Computed values

* C16H13Cl2P (No. 2): r2SCAN+rVV10 density-of-states mass of conduction electrons 3.3 m_e, effective DOS N_c (T = 300 K) 1.5e+20 per cm³, energy separation between the two lowest conduction bands 0.42 eV, valence-band hole effective mass 4.5 m_e, m*_DOS,h 4.4 m_e, N_V (300 K) 2.3e+20 per cm³
* (NH4)2NbOF5 (No. 15): r2SCAN+rVV10 density-of-states mass of conduction electrons 15 m_e, effective DOS N_c (T = 300 K) 1.5e+21 per cm³, energy separation between the two lowest conduction bands 0.00 eV, m*_DOS,h 35 m_e, N_V (300 K) 5.3e+21 per cm³, ΔE(VB1–VB2) 0.00 eV
* C7H14O6P2 (No. 15): r2SCAN+rVV10 density-of-states mass of conduction electrons 1.2 m_e, effective DOS N_c (T = 300 K) 3.3e+19 per cm³, energy separation between the two lowest conduction bands 0.46 eV, valence-band hole effective mass 37 m_e, m*_DOS,h 23 m_e, N_V (300 K) 2.7e+21 per cm³
* KAlSiS4 (No. 82): r2SCAN+rVV10 density-of-states mass of conduction electrons 7.6 m_e, effective DOS N_c (T = 300 K) 5.2e+20 per cm³, energy separation between the two lowest conduction bands 0.38 eV, valence-band hole effective mass 3.1 m_e, m*_DOS,h 8.2 m_e, N_V (300 K) 5.9e+20 per cm³